First-principles data

chalcopyrite ZnGeN2, biaxial ε_∥ = +1%, (001) plane by DFT (r2SCAN) => lattice strain Δd/d_0 of the (001) planes -1.136 %
SmAg2Ge2 in I4/mmm, tetragonal, biaxial ε_∥ = -1%, (001) plane by DFT (PBEsol) => lattice strain Δd/d_0 of the (001) planes 0.945 %